| Crystal | Symmetry | Theory | Other spins edge below the valence band top [eV] | Other spins edge above the conduction band bottom [eV] |
|---|---|---|---|---|
| monoclinic Cl2F2V | P2/c, monoclinic | r2SCAN+U+rVV10 | 1.08 | 0.90 |
| TlUH2Cl8 | P-1 | r2SCAN+rVV10 | 0.86 | 0.25 |
| triclinic AmLaLiO6Sb | P-1, triclinic | r2SCAN | 1.86 | 2.41 |
| monoclinic FrTe2Ti | C2/c, monoclinic | r2SCAN+rVV10 | 0.64 | 0.26 |
| Cs2IrBr2F4 | I4/mmm | r2SCAN+rVV10 | 0.19 | 1.30 |
| triclinic K2MgO12Pu3 | P-1, triclinic | r2SCAN+U | 0.33 | 0.15 |
| orthorhombic BrClIPu | Imm2, orthorhombic | r2SCAN+rVV10 | 1.32 | 1.67 |
| CoW3(PO4)6 | R3 | r2SCAN+U | 0.92 | 0.19 |